DFT results

triclinic CoGaSn2Sb3 [P1]
functional: r²SCAN+rVV10
density: 6.52 g/cm³
energy above competing phases: 69 meV/atom
states at Fermi level: 0.21 per eV per atom

monoclinic BiTeO4F [C2/m]
functional: r²SCAN
density: 5.72 g/cm³